{"formula": "wurtzite zinc sulfide", "sg": "P6₃mc", "xc": "RPBE+U", "unit cell volume [Å³]": 80.65, "number of atoms in the cell": 4}
{"formula": "1T-palladium diselenide", "sg": "P3̄m1", "xc": "r²SCAN+rVV10", "unit cell volume [Å³]": 59.48, "number of formula units Z": 1}
{"formula": "CoPdSi₄", "sg": "P4/mmm", "xc": "DFT (r2SCAN)", "unit cell volume [Å³]": 84.10, "number of formula units Z": 1, "volume per atom [Å³]": 14.02}
{"formula": "BaAl2Ge2O8", "sg": "C2/c", "xc": "DFT (r2SCAN)", "unit cell volume (104 atoms) [Å³]": 1585}
{"formula": "CoKO₂", "sg": "I4̄2d", "xc": "PET-OMat-S (machine-learned potential)", "unit cell volume (Z = 4) [Å³]": 250.3}
{"formula": "MoIrRuNb", "sg": "Pmmm", "xc": "vdW-DF-C09", "unit cell volume [Å³]": 60.13, "number of formula units Z": 1, "volume per atom [Å³]": 15.03}
{"formula": "Ti₅Hf₃C₄S₂O₂", "sg": "Pm", "xc": "MACE-MPA-0 (machine-learned potential)", "unit cell volume [Å³]": 197.2, "number of formula units Z": 1}
{"formula": "Zr2S3Se", "sg": "Cm", "xc": "DFT-LDA", "unit cell volume (12 atoms) [Å³]": 258.9, "volume per atom [Å³]": 21.57}
{"formula": "titanium monosulfide", "sg": "R3̄m", "xc": "MACE-MPA-0 (machine-learned potential)", "remark": "doubtful: it relaxed to a cell whose proportions differ from the given one's by over 8%", "unit cell volume (hexagonal axes, 18 atoms) [Å³]": 267.0}
{"formula": "Rb3MoO4(OH)", "sg": "C2", "xc": "DFT (r2SCAN)", "unit cell volume (40 atoms) [Å³]": 753.6}
{"formula": "SnGeSi", "sg": "P-1", "xc": "hybrid DFT (HSE06)", "unit cell volume (6 atoms) [Å³]": 152.5, "volume per atom [Å³]": 25.42}
{"formula": "Ag₃CuNa₂Cl₆", "sg": "C2", "xc": "PET-OMat-S (machine-learned potential)", "unit cell volume (24 atoms) [Å³]": 644.1}
{"formula": "CsS₂", "sg": "I4/mmm", "xc": "DFT (PBEsol)", "unit cell volume [Å³]": 198.6, "number of formula units Z": 2}
{"formula": "In₄Ba₃O₉", "sg": "R32", "xc": "DFT (r2SCAN)", "unit cell volume (hexagonal axes) [Å³]": 740.3, "number of atoms in the cell": 48, "volume per atom [Å³]": 15.42}
{"formula": "Na3Tl2Pb2F9", "sg": "C2/m", "xc": "DFT (r2SCAN)", "unit cell volume (Z = 2) [Å³]": 545.3}
{"formula": "tin(II) oxalate", "sg": "C2/c", "xc": "rVV10", "unit cell volume [Å³]": 377.3, "number of formula units Z": 4, "volume per atom [Å³]": 13.47}
{"formula": "Pb₄TeSe₃", "sg": "R3m", "xc": "DFT (r2SCAN)", "unit cell volume (hexagonal axes) [Å³]": 754.3, "number of formula units Z": 3, "volume per atom [Å³]": 31.43}
{"formula": "Be₃Na₂KSb₃", "sg": "P6̄m2", "xc": "HSEsol", "unit cell volume [Å³]": 216.3, "number of atoms in the cell": 9}
{"formula": "uranyl chloride", "sg": "Pnma", "xc": "DFT (r2SCAN)", "unit cell volume [Å³]": 431.2, "number of formula units Z": 4}
{"formula": "BaCaZn2Ge2", "sg": "P-3m1", "xc": "PET-OMat-S (machine-learned potential)", "unit cell volume [Å³]": 149.6, "number of formula units Z": 1}
{"formula": "ordered CuI₂Br₀.₅Cl₀.₅", "sg": "Pm", "xc": "PBEsol+D3", "unit cell volume (8 atoms) [Å³]": 229.1}
{"formula": "Ag2CdTiO4", "sg": "P-3m1", "xc": "MACE-MPA-0 (machine-learned potential)", "unit cell volume (Z = 1) [Å³]": 111.9}
{"formula": "NaCdI3", "sg": "R-3", "xc": "DFT (r2SCAN)", "unit cell volume (hexagonal axes, 30 atoms) [Å³]": 1101}
{"formula": "barium telluride", "sg": "P6₃/mmc", "xc": "r²SCAN+rVV10", "unit cell volume (Z = 2) [Å³]": 171.6}
{"formula": "Sn3Si2", "sg": "I41/amd", "xc": "HISS", "unit cell volume [Å³]": 559.1, "number of formula units Z": 4}
{"formula": "MoV₅N₆", "sg": "P6̄m2", "xc": "PET-OMat-S (machine-learned potential)", "unit cell volume (12 atoms) [Å³]": 106.6}
{"formula": "Al₂InN₃", "sg": "Cmc2₁", "xc": "r²SCAN+rVV10", "unit cell volume [Å³]": 283.2, "number of formula units Z": 4}
{"formula": "AgCuI2", "sg": "I-42d", "xc": "DFT (r2SCAN)", "unit cell volume (16 atoms) [Å³]": 499.2, "volume per atom [Å³]": 31.20}
{"formula": "Li4LaSb3O8", "sg": "I4mm", "xc": "DFT (r2SCAN)", "unit cell volume [Å³]": 432.8, "number of atoms in the cell": 32}
{"formula": "TiCd", "sg": "P6̄m2", "xc": "DFT (PBEsol)", "unit cell volume (6 atoms) [Å³]": 110.9, "volume per atom [Å³]": 18.49}
{"formula": "PdNiInSb", "sg": "P4mm", "xc": "SevenNet-0 (machine-learned potential)", "unit cell volume (Z = 1) [Å³]": 74.34}
{"formula": "Sc₂ZnTe₄", "sg": "Fd3̄m", "xc": "r²SCAN+rVV10", "unit cell volume (56 atoms) [Å³]": 1656}